Task: estimate the r²SCAN result for HfNbAs in #62.
Answer: interband ε2 at 3 eV 15 and interband ε2 at 5 eV 12

Q: What does r²SCAN give for Nb3In in #123?
A: The interband ε2 at 0.5 eV is 47, the interband ε2 at 0.75 eV is 37, the interband ε2 at 1 eV is 38, the interband ε2 at 1.25 eV is 40, the interband ε2 at 1.5 eV is 35 and the interband ε2 at 2 eV is 31.